Simulation summary

According to AM05, CaGe2Zn2 (P4/nmm, No. 129) has a unit cell volume (10 atoms) of 188.9 Å³ and a volume per atom of 18.89 Å³.

At the r2SCAN level, Cd2Cu8GdLiS12Se4Sn4 (Pm, No. 6) shows a unit cell volume (32 atoms) of 695.4 Å³.

At the PBEsol level, In2LuN5Sc2 (Imm2, No. 44) shows a unit cell volume (Z = 2) of 242.1 Å³.

According to PBEsol, cubic Br3CsGe has a unit cell volume of 166.0 Å³ and a number of formula units Z of 1.